DFT results

GaInSc2Se6 (space group R3, no. 146) / SevenNet-l3i5 (machine-learned potential) / unit-cell volume (hexagonal axes): 754.4 Å³ / number of formula units Z: 3
Hf2GeSiS2 (space group P-4m2, no. 115) / r2SCAN / cell volume V: 101.8 Å³ / number of atoms in the cell: 6 / volume per atom: 16.97 Å³
rubidium azide (space group R-3m, no. 166) / SevenNet-l3i5+D3(BJ) (machine-learned potential) / unit cell volume (hexagonal axes, 12 atoms): 276.1 Å³
Mn2Sb (space group P4/nmm) / PBEsol (remark: not the ground state) / unit cell volume: 94.25 Å³ / number of atoms in the cell: 6